We ran DD-RSH-CAM on Mg8SeTe7 (Fmm2) (+0.75% biaxial strain in the (100) plane) and found that its calculated electronic band gap is 3.43 eV.
We ran r2SCAN meta-GGA on orthorhombic Ir4 Mn3 Ni1 (Pmmm) and found that its total magnetic moment per atom is 0.46 Bohr magnetons per atom.
When HfSn2PtS8 (C2/m) is calculated with GLLB-SC, the me* is 0.43 m_e.
When tetragonal Al1 Co1 Ga1 O4 (P41) is calculated with r2SCAN+U and HSE06 (remark: signs depend on the cell's orientation), the piezoelectric modulus e14 is 0.03 C/m2, the piezoelectric modulus e15 is -0.01 C/m2, the piezoelectric modulus e31 is -0.03 C/m2 and the piezoelectric modulus e33 is 0.00 C/m2.
We ran DFT (PBEsol) on orthorhombic Ni6 Ti1 Zn1 (Cmmm) and found that its frequency of the lowest Γ-point optical mode (negative values denote imaginary frequencies) is 106.6 cm⁻¹.
We ran r2SCAN+rVV10 on Rb2SiAs2 (Ibam) (at 600 K) and found that its 3rd-order/2nd-order force ratio in percent for thermal displacements with classical statistics is 30, its 4ph percentage of the scattering rate of heat-carrying modes is 16 and its percentage contribution of tunneling to thermal conductivity is 16.
When rhombohedral Hf1 I8 Zr3 (R3m) is calculated with v2-sregTM, the calculated lowest direct bandgap is 0.582 eV.
When Ru2I5Cl (Amm2) is calculated with r2SCAN+rVV10, the DOS at the Fermi level is 0.13 per eV per atom.
We ran r2SCAN+U on monoclinic Ba3 Mn1 O9 Sb2 (C2/c) and found that its calculated electronic band gap is 2.27 eV.
Measurements on Fe (α, Im-3m) find a saturation magnetisation of 2.145 T (293 K). When ω-Fe (P6/mmm) is calculated with r2SCAN meta-GGA, the magnetisation μ0M is 2.67 T and the Fermi-level spin polarization is -59 %.
We ran r2SCAN meta-GGA on cubic Lu3 O6 Sc1 (Ia-3) and found that its modulus of rigidity (G) is 77 GPa and its Young's modulus E is 200 GPa.
We ran r2SCAN meta-GGA on the (110) surface plane of cubic Fe1 In1 Ir1 Ti1 (F-43m) (top layer Fe1 In1 Ir1 Ti1, then Fe1 In1 Ir1 Ti1) and found that its surface relaxation Δz of the outer Fe atoms (relative to the slab center, outward positive) is -0.14 Å, its surface relaxation Δz of the outer Ir atoms (relative to the slab center, outward positive) is -0.17 Å, its surface relaxation Δz of the outer Ti atoms (relative to the slab center, outward positive) is -0.15 Å and its surface relaxation Δz of the outer In atoms (relative to the slab center, outward positive) is 0.43 Å.
When orthorhombic Cu2 Se4 Si1 Sr1 (I222) is calculated with r2SCAN meta-GGA (remark: has imaginary modes; without LO-TO splitting), the top zone-centre optical mode is 409 cm⁻¹.
When the (112) surface plane of tetragonal Al3 Ba2 Ga4 In1 (P-4m2) (top layer Al, then Ga) is calculated with r2SCAN meta-GGA, the surface energy γ is 0.73 J m-2.
We ran r2SCAN meta-GGA on rhombohedral Ag1 Pd2 Si4 (R-3m) and found that its worst-axis resistivity scaling figure of merit ρ0 × λ is 29.3 ×10⁻¹⁶ Ω m².
We ran r2SCAN+rVV10 with HSE06 band edges on a native Cd interstitial in trigonal Cd1 Mg1 Se2 (P3m1) (remark: further charges may be stable) and found that its number of unpaired electrons (q = +2) is 0.00, its number of unpaired electrons (q = +1) is 1 and its number of unpaired electrons (q = 0) is 0.00.